First-principles data

DFT-r2SCAN predicts that Fe<sub>2</sub>NiB (space group Pnma) has a conventional cell volume (Z = 4) of 156.3 Å³. r2SCAN+rVV10 predicts that K2GeSe3 (space group P-1) has a conventional cell volume (Z = 2) of 369.0 Å³ and a volume per atom of 30.75 Å³. DFT-PBEsol predicts that ordered Ge<sub>0.25</sub>Si<sub>0.75</sub> (space group P3m1) has a conventional cell volume (4 atoms) of 82.39 Å³. MACE-MPA-0 (machine-learned potential) predicts that Y<sub>3</sub>Ti<sub>2</sub>AlO<sub>9</sub> (space group P-3m1) has a conventional cell volume (15 atoms) of 169.8 Å³ and a volume per atom of 11.32 Å³.